{"compound": "BeSO4", "space_group": "P3121", "method": "DFT (r2SCAN)", "total magnetic moment [μB/formula unit]": 0.00}
{"compound": "CaSi2", "space_group": "I41/amd", "method": "DFT (r2SCAN)", "magnetic moment per formula unit [μB]": 0.00}
{"compound": "Eu3Bi2", "space_group": "P-3m1", "method": "HSE12s", "remark": "another spin order may be lower", "magnetic moment per formula unit [μB]": 21.0}
{"compound": "stannite Cu2CdGeTe4", "method": "r²SCAN+rVV10", "net moment [μB per formula unit]": 0.00}
{"compound": "Cs2UNpS4", "space_group": "P2/m", "method": "r²SCAN+rVV10", "magnetic moment per formula unit [μB]": 0.00}
{"compound": "SrLaTe2", "space_group": "R-3m", "method": "DFT (PBE)", "total magnetic moment [μB/formula unit]": 0.00}
{"compound": "CoNi3Pt2", "space_group": "C2/m", "method": "DFT (r2SCAN)", "total spin moment per formula unit [μB]": 5.11}
{"compound": "RuCrAs2", "space_group": "Pmc21", "method": "vdW-DF-C09", "remark": "another spin order may be lower", "net magnetic moment [μB/formula unit]": 2.33}